PBEsol predicts that K1 Li1 Te1 (#129) has a unit cell volume (6 atoms) of 174.7 Å³ and a volume per atom of 29.12 Å³.
r2SCAN gives chalcopyrite magnesium silicon arsenide a unit cell volume (Z = 4) of 373.9 Å³.